Calculated properties

| Formula | Space group | System | Theory | Work function [eV] |
|---|---|---|---|---|
| Au2MgScZn2 (10-10) | P-3m1 | a half layer of AuZn termination above ScMg | r2SCAN meta-GGA | 4.30 |
| Hf2NbTe2 (0 0 1) | I4/mmm | - | r²SCAN+D4 | 3.96 |
| Al2Cr2MnMo (0 0 1) | P4mm | Cr termination above Cr and Al | r2SCAN meta-GGA | 3.69 |
| Ca4Mg | I4/m | (110) surface, 6.8 Å film | r2SCAN meta-GGA | 2.93 |
| IrO4Ru (0 1 0) | Cmmm | O termination above RuIrO2 | r2SCAN meta-GGA | 5.59 |
| BaZn13 (1 1 1) | Fm-3c | 3 Zn termination above 3 Zn and Zn | r2SCAN meta-GGA | 4.04 |
| NbNiSi (1 0 0) | Pnma | 9.3 Å film | BEEF-vdW | 3.53 |
| Al2Cu3Pd4 (10-10) | P-3m1 | 10.9 Å film | HSE06 hybrid DFT | 4.46 |
| HfMn2 (10-10) | P63/mmc | Mn termination above 2 Hf | r2SCAN meta-GGA | 3.95 |
| MnTa4W (1 1 0) | P4/mmm | MnTa4W termination above MnTa4W | r2SCAN meta-GGA | 4.68 |
| Cu2MgSnTe4 (1 1 0) | I-42m | MgSnTe2 termination above Cu2Te2 | r²SCAN+rVV10 | 5.11 |
| InNi2Zr2 (1 1 0) | Cmmm | 15.0 Å film | r²SCAN+rVV10 | 3.77 |
| Al4CoCu2 (1 0 0) | C2/m | 12.5 Å film | HSE06 hybrid DFT | 4.16 |
| PbPdSr (1 1 0) | Pnma | - | r2SCAN meta-GGA | 3.23 |
| Al3CoNi2Ru2 (11-20) | R3m | 8.2 Å film | BLYP | 4.18 |
| ScFe6Sn6 | P6/mmm | (10-11) surface, ending in 2 Sn over 3 Fe | r2SCAN meta-GGA | 4.41 |